First-principles data

## LiN2O4Zr4 in P2/m
r²SCAN results
unit cell volume: 136.1 Å³
number of atoms in the cell: 11
volume per atom: 12.37 Å³

## MgCd4HgS6 in Cm
GGA-PBEsol results
unit cell volume (24 atoms): 588.9 Å³